DFT results

Task: estimate the r²SCAN result for SrPtCd (space group Pnma, No. 62).
Answer: solar absorption efficiency of a flat surface 44 %, Q_LSP (−ε′/ε″) at 633 nm 0.18, optical reflectance for 633 nm light 52 % and luminous transmittance in daylight (10 nm film) 34 %

Task: estimate the r2SCAN+rVV10 result for Ba2Zn2Sb3 (space group I4/mmm).
Answer: solar absorption efficiency of a flat surface 61 %, Q_LSP (−ε′/ε″) at 1550 nm 0.73, optical reflectance for 1550 nm light 63 %, luminous transmittance in daylight (10 nm film) 35 %, variation of reflectance R with polarisation at 1550 nm 45 points and ratio of the second-largest to the largest principal plasma energy 1

Task: estimate the r²SCAN result for LiMg2Ru (space group Fm-3m).
Answer: solar absorption efficiency of a flat surface 35 %, Q_LSP (−ε′/ε″) at 633 nm 0.41, optical reflectance for 633 nm light 58 %, luminous transmittance in daylight (10 nm film) 33 %, variation of reflectance R with polarisation at 633 nm 0 points and ratio of the second-largest to the largest principal plasma energy 1

Q: What does r²SCAN give for TiFe (space group Pm-3m, No. 221)?
A: The solar absorption efficiency of a flat surface is 44 %, the Q_LSP (−ε′/ε″) at 633 nm is 0.00, the optical reflectance for 633 nm light is 59 %, the luminous transmittance in daylight (10 nm film) is 10 %, the variation of reflectance R with polarisation at 633 nm is 0 points and the average interband ε_2 from 800 to 2500 nm is 17.7.

Task: estimate the r²SCAN result for SrPd2Si2 (space group P4/nmm).
Answer: solar absorption efficiency of a flat surface 31 %, Q_LSP (−ε′/ε″) at 633 nm 1.22, optical reflectance for 633 nm light 73 %, luminous transmittance in daylight (10 nm film) 43 %, variation of reflectance R with polarisation at 633 nm 3 points and average interband ε_2 from 800 to 2500 nm 37.4

Q: What does r²SCAN give for Li8Hg (space group P-31m, No. 162)?
A: The solar absorption efficiency of a flat surface is 14 %, the Q_LSP (−ε′/ε″) at 555 nm is 5.36, the optical reflectance for 555 nm light is 90 %, the luminous transmittance in daylight (10 nm film) is 65 %, the variation of reflectance R with polarisation at 555 nm is 3 points and the ratio of the second-largest to the largest principal plasma energy is 1.

Task: estimate the r²SCAN result for Zr2Sb (space group I4/mmm, No. 139).
Answer: solar absorption efficiency of a flat surface 45 %, Q_LSP (−ε′/ε″) at 532 nm 0.00, optical reflectance for 532 nm light 46 % and luminous transmittance in daylight (10 nm film) 33 %

Task: estimate the r²SCAN result for copper monotelluride (CuTe) (space group Cmcm, No. 63).
Answer: solar absorption efficiency of a flat surface 58 %, luminous transmittance in daylight (200 nm film) 0.0 %, ratio of the second-largest to the largest principal plasma energy 0.87, optical reflectance for 555 nm light 35 %, Q_LSP (−ε′/ε″) at 555 nm 0.02 and variation of reflectance R with polarisation at 555 nm 49 points

Task: estimate the r²SCAN result for YAl2 (space group P63/mmc).
Answer: solar absorption efficiency of a flat surface 41 %, Q_LSP (−ε′/ε″) at 250 nm 0.81, optical reflectance for 250 nm light 61 % and variation of reflectance R with polarisation at 250 nm 2 points

Q: What does r²SCAN give for Mo5Si6 (space group I4/mmm)?
A: The solar absorption efficiency of a flat surface is 32 %, the Q_LSP (−ε′/ε″) at 633 nm is 0.76, the optical reflectance for 633 nm light is 66 %, the variation of reflectance R with polarisation at 633 nm is 5 points and the ratio of the second-largest to the largest principal plasma energy is 1.

Task: estimate the r²SCAN result for LiSnSb2 (space group R-3m).
Answer: solar absorption efficiency of a flat surface 37 %, Q_LSP (−ε′/ε″) at 350 nm 0.42, optical reflectance for 350 nm light 64 %, luminous transmittance in daylight (10 nm film) 26 % and variation of reflectance R with polarisation at 350 nm 2 points

Task: estimate the r2SCAN+rVV10 result for SrZnSb2 (space group I4/mmm, No. 139).
Answer: solar absorption efficiency of a flat surface 52 %, Q_LSP (−ε′/ε″) at 532 nm 0.00, optical reflectance for 532 nm light 33 %, luminous transmittance in daylight (10 nm film) 51 % and variation of reflectance R with polarisation at 532 nm 7 points

Task: estimate the r²SCAN result for Li2Mg2HgCd5 (space group Amm2, No. 38).
Answer: solar absorption efficiency of a flat surface 22 %, Q_LSP (−ε′/ε″) at 300 nm 2.61, optical reflectance for 300 nm light 79 %, luminous transmittance in daylight (10 nm film) 16 %, variation of reflectance R with polarisation at 300 nm 2 points and ratio of the second-largest to the largest principal plasma energy 0.96

Task: estimate the r²SCAN result for Sc2AlSi2 (space group P4/mbm).
Answer: solar absorption efficiency of a flat surface 47 %, Q_LSP (−ε′/ε″) at 633 nm 0.00, optical reflectance for 633 nm light 50 %, variation of reflectance R with polarisation at 633 nm 5 points and ratio of the second-largest to the largest principal plasma energy 0.97

Q: What does r²SCAN give for β1-NiZn (space group P4/mmm, No. 123)?
A: The solar absorption efficiency of a flat surface is 37 %, the Q_LSP (−ε′/ε″) at 633 nm is 0.59, the optical reflectance for 633 nm light is 63 %, the luminous transmittance in daylight (10 nm film) is 35 %, the variation of reflectance R with polarisation at 633 nm is 9 points and the average interband ε_2 from 800 to 2500 nm is 20.0.

Q: What does r²SCAN give for Li2Sn5 (space group P4/mbm)?
A: The solar absorption efficiency of a flat surface is 13 %, the Q_LSP (−ε′/ε″) at 800 nm is 1.54, the optical reflectance for 800 nm light is 85 %, the luminous transmittance in daylight (10 nm film) is 19 %, the variation of reflectance R with polarisation at 800 nm is 9 points and the ratio of the second-largest to the largest principal plasma energy is 0.95.